## Y6C2SeS3 (C2/m)
r2SCAN meta-GGA results
density of states at the Fermi energy: 0.27 per eV per atom

## Ti6NbRu5 (Immm)
r2SCAN meta-GGA results
density of states at the Fermi energy: 0.66 per eV per atom